DFT results

compound; symmetry; functional; result
Y6Bi2O7; P-4m2; r2SCAN meta-GGA; "smallest eigenvalue of the plasma frequency tensor 0.01 eV; ω_p,mid/ω_p,max (principal values) 1; α_sol (flat surface) 52 %; visible light transmittance of a film 10 nm thick 95 %; −Re(ε)/Im(ε) at a wavelength of 633 nm 0.00; reflectance at 633 nm 55 %"
hexagonal Sc7Ti2TaN10; No. 194; r2SCAN meta-GGA; "smallest eigenvalue of the plasma frequency tensor 0.31 eV; ω_p,mid/ω_p,max (principal values) 1; α_sol (flat surface) 61 %; visible light transmittance of a film 200 nm thick 1 %; −Re(ε)/Im(ε) at a wavelength of 555 nm 0.00; reflectance at 555 nm 27 %"